DFT results

According to r2SCAN, monoclinic sodium iron sulfide (NaFe₂S₃) (P2₁/m, No. 11) has a density ρ of 2.84 g/cc, an energy above the convex hull of competing phases of -3 meV atom⁻¹ and a cohesion energy of 4.01 eV atom⁻¹. According to r2SCAN, tetragonal lithium iron selenide (LiFeSe₂) (I-42d, No. 122) has a density ρ of 3.98 g/cc and a cohesion energy of 3.62 eV atom⁻¹.